Q: What does Boltzmann equation in the hybrid HSE06, with Sc's mass set to 118.7 give for orthorhombic SnScNaO<sub>4</sub> [Pmc2<sub>1</sub>, #26] (temperature: 300, mass of: Sc, mass: 118.7)?
A: The share of the lattice thermal conductivity that is tunnelling between modes at 300 K by the Boltzmann equation in HSE06, with one element's mass changed is 7.12 %, the share of the heat-carrying phonons' scattering that is by four-phonon collisions at 300 K by the Boltzmann equation in HSE06, with one element's mass changed is 10.6 %, the free path beyond which half of the heat is carried at 300 K by the Boltzmann equation in HSE06, with one element's mass changed is 25.8 nm, the lattice thermal conductivity along a at 300 K by the Boltzmann equation in HSE06, with one element's mass changed is 11.66 W/(m K), the lattice thermal conductivity along b at 300 K by the Boltzmann equation in HSE06, with one element's mass changed is 4.19 W/(m K) and the lattice thermal conductivity along c at 300 K by the Boltzmann equation in HSE06, with one element's mass changed is 3.76 W/(m K).